DFT results

At the r²SCAN+rVV10 level, SbSc5Te4 in Immm shows a Sc 3d electron count per atom (filled states) of 2.0, a normalized first moment of the occupied Sc 3d projected density of states about E_F of -2.83 eV, a Sb 5s electron count per atom (filled states) of 1.6, a normalized first moment of the occupied Sb 5s projected density of states about E_F of -10.22 eV, a Sb 5p electron count per atom (filled states) of 4.1 and a normalized first moment of the occupied Sb 5p projected density of states about E_F of -3.23 eV.
At the r²SCAN level, GeNaNbO5 in P21/c shows an O 2p electron count per atom (filled states) of 5.0 and a centroid of the occupied O 2p PDOS (E_VBM = 0) of -1.97 eV.
According to r²SCAN, AlZnZr2 in I4/mmm has a Zr 4d electron count per atom (filled states) of 3.3, a normalized first moment of the occupied Zr 4d projected density of states about E_F of -1.72 eV, a Zn 3d electron count per atom (filled states) of 9.9, a normalized first moment of the occupied Zn 3d projected density of states about E_F of -7.24 eV, an Al 3p electron count per atom (filled states) of 2.5 and a normalized first moment of the occupied Al 3p projected density of states about E_F of -2.44 eV.
At the r²SCAN+rVV10 level, BrClFr in I4/mmm shows a Br 4p electron count per atom (filled states) of 5.1, a centroid of the occupied Br 4p PDOS (E_VBM = 0) of -1.77 eV, a Cl 3p electron count per atom (filled states) of 5.7 and a centroid of the occupied Cl 3p PDOS (E_VBM = 0) of -0.69 eV.
According to r²SCAN+rVV10, Ba4O3 in P-43m has a Ba 5p electron count per atom (filled states) of 5.8, a centroid of the occupied Ba 5p PDOS (E_VBM = 0) of -13.67 eV, an O 2p electron count per atom (filled states) of 5.3 and a centroid of the occupied O 2p PDOS (E_VBM = 0) of -3.53 eV.
At the r²SCAN level, VCo2Rh in P4/mmm shows a V 3d electron count per atom (filled states) of 3.9, a normalized first moment of the occupied V 3d projected density of states about E_F of -2.68 eV, a Co 3d electron count per atom (filled states) of 7.7, a normalized first moment of the occupied Co 3d projected density of states about E_F of -2.57 eV, a Rh 4d electron count per atom (filled states) of 8.3 and a normalized first moment of the occupied Rh 4d projected density of states about E_F of -3.42 eV.
At the r²SCAN level, NbO8Se2Y in Cmce shows an O 2p electron count per atom (filled states) of 4.9 and a centroid of the occupied O 2p PDOS (E_VBM = 0) of -3.18 eV.
According to r²SCAN, Ge2La2Mn2N in C2/m has a Ge 4s electron count per atom (filled states) of 1.4, a normalized first moment of the occupied Ge 4s projected density of states about E_F of -8.66 eV, a Ge 4p electron count per atom (filled states) of 3.1, a normalized first moment of the occupied Ge 4p projected density of states about E_F of -2.43 eV, a N 2p electron count per atom (filled states) of 4.1 and a normalized first moment of the occupied N 2p projected density of states about E_F of -3.96 eV.
According to r²SCAN, O6SbTiY in P-31c has an Y 4d electron count per atom (filled states) of 1.0, a centroid of the occupied Y 4d PDOS (E_VBM = 0) of -2.50 eV, a Ti 3d electron count per atom (filled states) of 1.9, a centroid of the occupied Ti 3d PDOS (E_VBM = 0) of -2.77 eV, a Sb 5s electron count per atom (filled states) of 0.6 and a centroid of the occupied Sb 5s PDOS (E_VBM = 0) of -7.24 eV.
At the r²SCAN level, AgAuBaZn in R3m shows a Zn 3d electron count per atom (filled states) of 10 and a normalized first moment of the occupied Zn 3d projected density of states about E_F of -7.66 eV.
At the r²SCAN level, RhHf2N2 in I4/mmm shows a Rh 4d electron count per atom (filled states) of 8.1, a normalized first moment of the occupied Rh 4d projected density of states about E_F of -3.31 eV, a Hf 5d electron count per atom (filled states) of 2.4, a normalized first moment of the occupied Hf 5d projected density of states about E_F of -4.53 eV, a N 2p electron count per atom (filled states) of 4.1 and a normalized first moment of the occupied N 2p projected density of states about E_F of -5.70 eV.
At the r²SCAN level, Ag2Ga3In in R-3m shows a Ga 4s electron count per atom (filled states) of 1.3, a normalized first moment of the occupied Ga 4s projected density of states about E_F of -5.60 eV, a Ga 4p electron count per atom (filled states) of 2.0 and a normalized first moment of the occupied Ga 4p projected density of states about E_F of -4.09 eV.